{"formula": "ScHf3Ti2", "sg": "P-62m", "xc": "MACE-MPA-0 (machine-learned potential)", "heat of formation [eV per atom]": 0.03}